Computed values

At the r2SCAN+U level, LiNi2FeO4 (#123) shows a cell volume V of 70.80 Å³ and a number of formula units Z of 1. According to DFT (PBEsol), Li2Hg3PbBi4 (P4/mmm) has a cell volume V of 260.3 Å³ and a number of atoms in the cell of 10. At the r2SCAN+rVV10 level, MoSn2S2Se4 (P3m1) shows a cell volume (9 atoms) of 209.5 Å³ and a volume per atom of 23.27 Å³. At the r2SCAN+rVV10 level, Ga3Te2S2 (#12) shows a unit-cell volume (Z = 2) of 311.4 Å³. At the DFT (PBEsol) level, Ti4Nb4W4CoCu3 (#215) shows a conventional cell volume of 242.3 Å³, a number of atoms in the cell of 16 and a volume per atom of 15.15 Å³. According to PET-OMat-S (machine-learned potential), VFeNi6 (Fm-3m) has a conventional cell volume of 356.1 Å³ and a number of formula units Z of 4. At the non-SCC DFTB (tight binding) level, α-quartz SiO2 (#154) shows a volume of the conventional unit cell (9 atoms) of 110.7 Å³. According to r2SCAN meta-GGA, PdAuSb2 (#164) has a unit cell volume of 88.87 Å³ and a number of atoms in the cell of 4. At the DFT-LDA level, NaLi2Ir (#225) shows a conventional cell volume of 227.8 Å³ and a number of formula units Z of 4. At the r2SCAN meta-GGA level, ScAl2B5N8 (#8) shows a unit cell volume (Z = 2) of 253.1 Å³ and a volume per atom of 7.910 Å³. According to PET-MAD-S 1.6 (machine-learned potential), Ga7PAs4Sb2 (#160) has a conventional cell volume (hexagonal axes) of 1013 Å³ and a number of formula units Z of 3. At the DFT (PBEsol) level, ZrTiO4 (#7) shows a conventional cell volume of 130.2 Å³ and a number of atoms in the cell of 12. According to r2SCAN+U, Ba2CrO4 (#14) has a volume of the conventional unit cell of 476.8 Å³ and a number of formula units Z of 4. According to DFT-LDA, Ba4HfZr3O12 (#229) has a cell volume of 572.5 Å³ and a number of formula units Z of 2. At the MACE-MPA-0+D3(BJ) (machine-learned potential) level, Na3AgC2O6 (P-6m2) shows a conventional cell volume of 151.6 Å³ and a number of formula units Z of 1. At the r2SCAN+D3(BJ) level, TaNb3S7Te (#8) shows a volume of the unit cell (24 atoms) of 492.0 Å³. At the r2SCAN meta-GGA level, zincblende SiGe (#216) shows a volume of the conventional unit cell of 170.5 Å³, a number of formula units Z of 4 and a volume per atom of 21.32 Å³. According to DFT-LDA, Fe3CoB2 (#42) has a volume of the conventional unit cell of 198.1 Å³, a number of atoms in the cell of 24 and a volume per atom of 8.252 Å³. At the r2SCAN meta-GGA level, LaIr2GeSi (#107) shows a volume of the conventional unit cell of 182.3 Å³, a number of formula units Z of 2 and a volume per atom of 18.23 Å³. At the HISS+SOC level, Ni3Sn (#139) shows a volume of the conventional unit cell of 98.54 Å³, a number of formula units Z of 2 and a volume per atom of 12.32 Å³. According to rVV10, NaAlP2Se3S3 (P1) has a unit cell volume (10 atoms) of 231.8 Å³. According to SevenNet-0 (machine-learned potential), Sr2Cu2ScAlN2 (#74) (remark: doubtful: it relaxed to a cell whose proportions differ from the given one's by over 8%) has a volume of the unit cell of 613.2 Å³ and a number of atoms in the cell of 32. According to r2SCAN meta-GGA, Ba8RhAu4 (R-3m) has a unit cell volume (hexagonal axes) of 1695 Å³ and a number of atoms in the cell of 39. At the DFT (PBEsol) level, Zn2STe (#156) shows a volume of the unit cell of 93.40 Å³ and a number of formula units Z of 1. According to PET-OMat-S (machine-learned potential), SrNi2Si (Pmmn) has a cell volume of 148.6 Å³ and a number of formula units Z of 2. According to PET-OMAD-S (machine-learned potential), CdHgS2 (#156) has a unit cell volume of 100.1 Å³ and a number of formula units Z of 1. At the PET-OMAD-S (machine-learned potential) level, half-Heusler TiPtGe (#216) shows a unit-cell volume (Z = 4) of 207.2 Å³. According to TM, Cs2AcLaS4 (#10) has a cell volume V (Z = 1) of 265.8 Å³. According to r2SCAN+U, LiZnGaF6 (P-31c) has a volume of the conventional unit cell of 187.6 Å³ and a number of atoms in the cell of 18. At the SevenNet-l3i5+D3(BJ) (machine-learned potential) level, ZnTe (#186) shows a cell volume V (Z = 4) of 226.8 Å³. At the r2SCAN meta-GGA level, Ba3Ru2P4 (#2) shows a cell volume V of 473.4 Å³ and a number of atoms in the cell of 18. According to r2SCAN+U+rVV10, KMnCrCl6 (#163) has a cell volume of 471.8 Å³ and a number of formula units Z of 2.